Formula; Symmetry; Method; Unit cell volume [Å³]; Number of formula units Z
Y6NiGe2; P-62m; PET-OMAD-S (machine-learned potential); 216.8; 1